DFT results

HSE06 run on Zn₂SeTe in #8, constrained to the Mn₂SeTe lattice finished: calculated band gap = 1.24 eV; vs experiment: unstrained ZnSe0.5Te0.5 (alloy, F-43m): band gap 2.3 eV
r2SCAN run on Ti₅Co₆Zn in #71 finished: volume = 13.0 Å³/atom
r2SCAN+U+rVV10 run on CrP₅O₁₅ in #7 finished: energy of formation = -2.09 eV/atom
r2SCAN run on CoNi₁₄Al in #38 finished: plasma frequency = 5.09 eV, rms Fermi velocity = 3.12 ×10⁵ m/s, resistivity times mean free path = 8.35 ×10⁻¹⁶ Ω m², lowest plasma frequency = 4.65 eV, highest plasma frequency = 5.30 eV, resistivity times mean free path along best axis = 7.21 ×10⁻¹⁶ Ω m²
r2SCAN+rVV10 run on C₁₅H₁₃N₃ in #2 finished: elastic constant (C24) = -2.6 GPa, elastic constant (C25) = 2.3 GPa, elastic constant (C26) = -1.5 GPa, elastic constant (C34) = -2.6 GPa, elastic constant (C35) = -0.3 GPa, elastic constant (C36) = 0.7 GPa
HSE06 run on La₈GaAl₇O₂₄ in #221 finished: calculated band gap with spin-orbit coupling = 4.83 eV
HSE06 run on BaB₂SnO₆ in #148, biaxially strained by -1% in the (0001) plane finished: calculated smallest direct gap = 6.093 eV
r2SCAN run on Ti₆Ir₅Ga in #12 finished: bulk modulus = 216 GPa
MACE-MPA-0 (machine-learned potential) run on CeRuSbO in #129 finished: energy of formation = -1.70 eV/atom
r2SCAN+U run on RbCrV2O7 in P2/c, at 600 K finished: lattice thermal conductivity = 2.2 W/(m K), isotopically pure lattice thermal conductivity = 2.2 W/(m K), lattice thermal conductivity in 100 nm grains = 1.9 W/(m K), lattice thermal diffusivity = 0.72 mm²/s, isochoric heat capacity = 3.00 MJ/(m³ K), heat capacity weighted anharmonic linewidth percent of frequency = 3.5
r2SCAN+rVV10 run on B2 ThTe finished: nearest neighbours (Th–Te) = 3.33 Å
r2SCAN with HSE06 band edges run on Sr₂Sb₂O₂Se₃ in #12, F-for-O substitution, under the most favorable growth conditions for the defect (remark: By its imaginary polar vibration the perfect crystal would distort at 0 K, and these numbers are for the undistorted form) finished: formation energy with Fermi level in mid gap = 1.05 eV